Cs2KPtO2 [Pnnm] / r2SCAN+rVV10 / unit cell volume (12 atoms): 301.1 Å³ / volume per atom: 25.09 Å³
hexagonal AlBaF2GaO3 [P-62c] / SevenNet-0 (machine-learned potential) / unit cell volume (Z = 2): 219.2 Å³ / volume per atom: 13.70 Å³
MgSi [Pnma] / optB86b-vdW / unit cell volume: 151.2 Å³ / number of formula units Z: 4 / volume per atom: 18.90 Å³
rhombohedral La2SbTe [R-3m] / DFT-LDA / unit cell volume (hexagonal axes, 12 atoms): 390.2 Å³